Calculated properties

compound, symmetry, functional, result
marcasite-type RuAs2, Pnnm, PBEsol, cell volume (6 atoms) 99.43 Å³; volume per atom 16.57 Å³
C6H14N4O4S, "C2/c, monoclinic", r²SCAN+rVV10, volume of the conventional unit cell (116 atoms) 958.2 Å³
greenockite (CdS), -, PBEsol, unit-cell volume 98.46 Å³; number of atoms in the cell 4
YSc2Au3, "P4/mmm, tetragonal", r²SCAN, conventional cell volume (6 atoms) 123.5 Å³
TiTa2NbC2, "Pm, monoclinic", r²SCAN+rVV10, unit cell volume (Z = 1) 81.51 Å³
hauerite (MnS2), -, PBEsol, cell volume V 160.7 Å³; number of formula units Z 4; volume per atom 13.39 Å³
ZrRuCoMg, F-43m, MACE-MPA-0 (machine-learned potential), unit cell volume (Z = 4) 251.8 Å³; volume per atom 15.74 Å³
Sc2SbTe, P63/mmc, r²SCAN, cell volume (8 atoms) 204.6 Å³